Calculated properties

Compound & Symmetry & Functional & ω_p [eV] & Root-mean-square Fermi velocity [×10⁵ m/s] & Figure of merit ρ_0λ [×10⁻¹⁶ Ω m²] & Smallest principal plasma frequency [eV] & Maximum plasma frequency [eV] & Resistivity scaling figure of merit ρλ for the best axis [×10⁻¹⁶ Ω m²] \\
\hline
CaZn3 & R-3m & r2SCAN & 5.24 & 7.19 & 13.8 & 5.01 & 5.36 & 13.4 \\
Cs3Mo6O2(PO4)2(P2O7)4 & P-1 & r²SCAN+U & 0.59 & 1.79 & 254 & 0.06 & 1.02 & 85.3 \\
Ba₃Ca₂Sr₇ & Cmmm, No. 65 & r2SCAN & 1.25 & 2.02 & 74.4 & 0.53 & 1.60 & 50.4 \\
HfMo₂Ta₆ & C2/m, No. 12 & r2SCAN & 5.06 & 4.32 & 8.71 & 3.62 & 6.82 & 4.87 \\
Ag₂Ga₆Sr & Immm, No. 71 & r2SCAN & 4.62 & 7.36 & 18.3 & 4.28 & 5.01 & 14.5 \\
ordered Hf₀.₇₅Zr₀.₂₅Pd₃ & P4/mmm, No. 123 & r2SCAN & 2.43 & 4.51 & 52.1 & 2.17 & 2.55 & 45.8 \\
Ga₃Pd₄Sr₂ & Cmce, No. 64 & r2SCAN & 3.38 & 4.62 & 21.4 & 2.91 & 3.83 & 16.8 \\
CoIr₄Ni & Cmc2₁, No. 36 & r2SCAN & 2.75 & 1.84 & 13.3 & 2.52 & 2.88 & 12.3 \\
Au₅Sc₄Sr & P4/mmm, No. 123 & r2SCAN & 4.39 & 4.95 & 13.6 & 2.51 & 5.07 & 10.5 \\
As₃CaGeRh₆ & P-6m2, No. 187 & r2SCAN & 2.96 & 3.34 & 20.4 & 2.75 & 3.06 & 19.3 \\
As₂Fe₂Y & I4/mmm, No. 139 & r2SCAN & 1.64 & 2.56 & 51.1 & 1.40 & 1.75 & 44.7 \\
AgGe₂PdSr & I-4m2, No. 119 & r2SCAN & 5.33 & 7.13 & 13.2 & 4.80 & 6.25 & 10.5 \\
In₃PdRh₂ & P-3m1, No. 164 & r2SCAN & 4.60 & 5.44 & 14.9 & 4.14 & 4.81 & 13.2 \\
Nb2RuAu & P4/mmm & r2SCAN & 5.61 & 4.79 & 8.26 & 4.13 & 6.22 & 6.67 \\
As₅La₆S & C2/m, No. 12 & r²SCAN+rVV10 & 2.82 & 6.50 & 40.5 & 2.73 & 2.93 & 37.0 \\
HfPt₂Zr₂ & P4/mbm, No. 127 & r2SCAN & 2.82 & 2.30 & 16.2 & 2.26 & 3.70 & 10.2 \\
AgNi₃Sn₄Y₂ & P-4m2, No. 115 & r2SCAN & 4.77 & 6.58 & 14.5 & 4.33 & 4.98 & 13.0 \\
AuGe₃La₄ & Pmm2, No. 25 & r2SCAN & 1.90 & 2.77 & 41.1 & 1.29 & 2.41 & 28.5 \\
Au₃Bi₄Pd₂ & C2/m, No. 12 & r2SCAN & 4.50 & 6.75 & 17.5 & 3.67 & 5.19 & 13.5 \\
MnO₂Te & R-3m, No. 166 & r²SCAN+U & 4.15 & 5.91 & 19.6 & 1.68 & 4.94 & 14.3 \\
Cu₃Ge₄La₂Rh & P-4m2, No. 115 & r2SCAN & 4.04 & 4.61 & 15.0 & 3.33 & 4.36 & 13.0 \\
PdSc₂Si & Amm2, No. 38 & r2SCAN & 3.40 & 4.16 & 19.1 & 1.73 & 5.22 & 8.89 \\
Ru₂V₃W & Cmmm, No. 65 & r2SCAN & 3.84 & 2.97 & 11.3 & 3.78 & 3.89 & 11.2 \\
Ga₆ScZn & Cmmm, No. 65 & r2SCAN & 6.28 & 9.08 & 12.2 & 5.81 & 6.92 & 10.0 \\